First-principles data

According to r2SCAN, Ti3Mo2Pt [P4/mmm] has a wavelength at the reflectance minimum of 420 nm and a reflectance at the local minimum of the reflection spectrum of 48 %.